DFT results

orthorhombic La2O4Zn [Pnma, No. 62], N at an interstitial site by r2SCAN => total magnetic moment of the cell with one extra N atom relative to the pristine cell 1 μ_B